Computed values

Compound  Symmetry  System  Method  Density of states within about 0.2 eV of the Fermi level [states/eV per atom]  Spin polarisation near the Fermi level [%]  Largest spin moment on one atom [μB]  Energy relative to the unstrained cell [meV/atom]  Uniaxial stress, positive in tension [GPa]
triclinic LaNiO₄  P1̄  -2% uniaxial strain along [001]  DFT-PBEsol  0.515  -79.88  0.516  1.296  -1.576